First-principles data

Pd5Se4 [P2_1/c] by r2SCAN meta-GGA → net moment 0.00 μB/formula unit
W2MnB4 [Immm] by GGA-PBEsol → net moment 1.76 μB/formula unit
FeAg3C6N6 [P-31m] by HSE06 hybrid DFT (remark: other calculations of this phase find no net moment) → net moment 1.00 μB/formula unit
ScRhSn [P-62m] by r2SCAN meta-GGA → net moment 0.00 μB/formula unit